First-principles data

According to r2SCAN, the zirconium nickel phosphide Zr₆NiP₂ [#189] has an average interband ε₂ between 800 and 2500 nm of 39. At the r2SCAN level, the titanium tungsten molybdenum boride Ti₃W₂MoB₄ [#38] shows an average interband ε₂ between 800 and 2500 nm of 31. At the r2SCAN level, Sc2Pt3Cu4 [C2/m] shows an average interband ε₂ between 800 and 2500 nm of 33. At the r2SCAN+rVV10 level, rhombohedral AgSbTe₂ shows an average interband ε₂ between 800 and 2500 nm of 24. According to r2SCAN, the Ca-Ga-Sn compound CaGaSn [#194] has an average interband ε₂ between 800 and 2500 nm of 7.9. According to r2SCAN+rVV10, the silver antimonide AgSb₄ [#14] has an average interband ε₂ between 800 and 2500 nm of 20. At the r2SCAN level, the Ni-Pd-Au compound NiPd₂Au [#166] shows an average interband ε₂ between 800 and 2500 nm of 38. According to r2SCAN, the In-Ga compound In₂Ga₁₇ [#166] has an average interband ε₂ between 800 and 2500 nm of 127. At the r2SCAN level, the Zr-Ti-Ga compound ZrTi₂Ga [#123] shows an average interband ε₂ between 800 and 2500 nm of 51. According to r2SCAN+rVV10, the strontium calcium silver nitride Sr₂CaAgN [#123] has an average interband ε₂ between 800 and 2500 nm of 7.2. At the r2SCAN level, LaCu2Ge2 [P4/nmm] shows an average interband ε₂ between 800 and 2500 nm of 28. According to r2SCAN, the Pd-Au-Zn compound PdAu₅Zn₂ [#55] has an average interband ε₂ between 800 and 2500 nm of 49. According to r2SCAN, the calcium hafnium tantalum phosphide Ca₂HfTaP₄ [#10] has an average interband ε₂ between 800 and 2500 nm of 11. At the r2SCAN level, the cobalt nickel zinc nitride CoNi₂ZnN [#123] shows an average interband ε₂ between 800 and 2500 nm of 25. At the r2SCAN level, Sc4Sb2AsTe [P2/m] shows an average interband ε₂ between 800 and 2500 nm of 8.8. According to r2SCAN, CuSn4 [I4/mmm] has an average interband ε₂ between 800 and 2500 nm of 53. According to r2SCAN, the lanthanum platinum germanide La₅Pt₂Ge₅ [#12] has an average interband ε₂ between 800 and 2500 nm of 33. At the r2SCAN level, La2ScSnC [P4/mmm] shows an average interband ε₂ between 800 and 2500 nm of 18. At the r2SCAN level, Tb2ReB6 [Pbam] shows an average interband ε₂ between 800 and 2500 nm of 18. According to r2SCAN, Ba2Al2Si3 [C2/m] has an average interband ε₂ between 800 and 2500 nm of 10. At the r2SCAN level, the rhodium arsenide Rh₂As [#62] shows an average interband ε₂ between 800 and 2500 nm of 36. According to r2SCAN, the bismuth nickel telluride BiNiTe [#31] has an average interband ε₂ between 800 and 2500 nm of 32. At the r2SCAN level, the Ca-Cu-Ga compound Ca₂CuGa₇ [#115] shows an average interband ε₂ between 800 and 2500 nm of 27. According to r2SCAN, the Ni-Ag-Ga compound Ni₂AgGa₂ [#127] has an average interband ε₂ between 800 and 2500 nm of 19. According to r2SCAN, the Hf-Ru-Sn compound Hf₃Ru₄Sn [#47] has an average interband ε₂ between 800 and 2500 nm of 25. According to r2SCAN, Y2RhGe3 [Pmm2] has an average interband ε₂ between 800 and 2500 nm of 31. According to r2SCAN, the zirconium gallium phosphide Zr₂GaP [#63] has an average interband ε₂ between 800 and 2500 nm of 29. According to r2SCAN, Mn2Al [Cmcm] has an average interband ε₂ between 800 and 2500 nm of 28. According to r2SCAN, the Mg-Pd-Cu compound Mg₂Pd₅Cu [#55] has an average interband ε₂ between 800 and 2500 nm of 35. According to r2SCAN, the La-Ru-Zn compound LaRuZn₂ [#11] has an average interband ε₂ between 800 and 2500 nm of 42. At the r2SCAN level, Zr₂AlN MAX phase shows an average interband ε₂ between 800 and 2500 nm of 23. At the r2SCAN level, NbBe3 [R-3m] shows an average interband ε₂ between 800 and 2500 nm of 43.